DFT results

Within r2SCAN, Mg3Ti4ReN8 (space group R-3m) is found to have a conventional cell volume (hexagonal axes) of 460.8 Å³ and a number of atoms in the cell of 48.
Within r²SCAN+rVV10, ZrCs2Se3 (space group Cmcm, no. 63) is found to have a unit cell volume of 883.4 Å³ and a number of formula units Z of 4.
Within PBEsol, LiSc2In (space group Cmcm) is found to have a volume of the unit cell (Z = 4) of 334.8 Å³ and a volume per atom of 20.92 Å³.
FeCuO2 (space group I-4m2, no. 119) was studied in r²SCAN+U, where its unit cell volume (8 atoms) equals 113.3 Å³.
Within PBEsol, ScBaS2F (space group P4/mmm, no. 123) is found to have a conventional cell volume (5 atoms) of 104.9 Å³.
MgI2 (space group P63mc, no. 186) was studied in LDA, where its unit cell volume (Z = 2) equals 192.8 Å³.
InNaF2Cl2 (space group P4/mmm, no. 123) was studied in PET-MAD-S 1.6 (machine-learned potential), where its cell volume V equals 137.1 Å³, its number of formula units Z equals 1 and its volume per atom equals 22.85 Å³.
IrBa4Se (space group C2/m, no. 12) was studied in r²SCAN+rVV10, where its unit cell volume equals 560.5 Å³ and its number of formula units Z equals 2.
Pb3MgSe2Te2 (space group P3m1, no. 156) was studied in PBEsol, where its unit cell volume (Z = 2) equals 600.8 Å³.
Within r²SCAN+rVV10, Sc2Te (space group Pnma, no. 62) is found to have a cell volume of 843.8 Å³ and a number of atoms in the cell of 36.
LiSbOS (space group R3m) was studied in vdW-DF-C09, where its cell volume (hexagonal axes) equals 193.5 Å³ and its number of atoms in the cell equals 12.
Within PBEsol, AlZrSc2C (space group P4/mmm, no. 123) is found to have a volume of the conventional unit cell (Z = 1) of 88.85 Å³.
ZnHg3Te4 (space group Amm2, no. 38) was studied in WC, where its unit cell volume equals 515.6 Å³ and its number of formula units Z equals 2.
FeCo2PtNi4 (space group P-4m2) was studied in MACE-MPA-0 (machine-learned potential), where its unit cell volume equals 93.92 Å³ and its number of formula units Z equals 1.
Within PBEsol, HgSO4 (space group Pmn21, no. 31) is found to have a cell volume V of 154.1 Å³ and a number of formula units Z of 2.
CdAg2SiS4 (space group P21/c, no. 14) was studied in r2SCAN, where its unit cell volume equals 708.5 Å³ and its number of atoms in the cell equals 32.